Computed values

Ti2MoSi [P4/mmm]; r²SCAN; resistivity times mean free path along worst axis 19.4 ×10⁻¹⁶ Ω m²